DFT results

Ga₃PBi₂ in P4/mmm, no. 123 was studied in r²SCAN, where its unit cell volume equals 135.1 Å³, its number of atoms in the cell equals 6 and its volume per atom equals 22.52 Å³.
HfRh₃ in Pm3̄m, no. 221 was studied in rev-vdW-DF2, where its unit cell volume equals 60.69 Å³ and its number of formula units Z equals 1.
Within r²SCAN, Zr4MnCu in P4/mcc is found to have a unit cell volume of 233.8 Å³ and a number of formula units Z of 2.
Within vdW-DF2, PbS in P63mc is found to have a unit cell volume (4 atoms) of 122.8 Å³ and a volume per atom of 30.69 Å³.
Pb₂ZrNbO₆ in R3m, no. 160 was studied in r²SCAN, where its unit cell volume (hexagonal axes, 30 atoms) equals 421.9 Å³ and its volume per atom equals 14.06 Å³.
Na₂ZnGeO₄ in P3̄m1, no. 164 was studied in PET-OMat-S (machine-learned potential), where its unit cell volume (Z = 1) equals 111.4 Å³ and its volume per atom equals 13.93 Å³.
Within WC, LuGaSn₂ in P4/nmm, no. 129 is found to have a unit cell volume (Z = 2) of 181.0 Å³.
Within MACE-MPA-0 (machine-learned potential), Mg₄RhCu in I422, no. 97 is found to have a unit cell volume (12 atoms) of 222.0 Å³.
Within PET-OMAD-S (machine-learned potential), NbPt₂ in Immm, no. 71 is found to have a unit cell volume (Z = 2) of 93.21 Å³.
Within r2SCAN+U, BaCoO₂Br in Cmcm, no. 63 is found to have a unit cell volume of 440.8 Å³ and a number of atoms in the cell of 20.
C₆H₅BrN₂ in P1̄, no. 2 was studied in rVV10, where its unit cell volume (28 atoms) equals 338.7 Å³ and its volume per atom equals 12.10 Å³.
Ca2LaRuO6 in Pc was studied in r²SCAN, where its unit cell volume equals 264.6 Å³ and its number of formula units Z equals 2.